DFT results

formula; symmetry; functional; B0 [GPa]
CdMg3O4; C2/m; DFT-PBEsol; 151
YLaSe2; R-3m; r2SCAN+rVV10; 81